DFT results

Within r²SCAN+rVV10, LuO₈Si₂Ta in #82 is found to have an energy of formation of -3.2 eV/atom.